DFT results

Compound; Symmetry; Functional; Result
Bi2 Ga2 Sc5; #64; PBEsol; "volume of the unit cell 802.1 Å³; number of atoms in the cell 36; volume per atom 22.28 Å³"
In1 Si1 Ti6; #187; MACE-MPA-0 (machine-learned potential); "volume of the unit cell 134.2 Å³; number of atoms in the cell 8"
Sc1 Ti5; #189; OFR2; "unit cell volume 107.7 Å³; number of atoms in the cell 6"
InAlN2; P-6m2; LDA; "cell volume 49.69 Å³; number of atoms in the cell 4; volume per atom 12.42 Å³"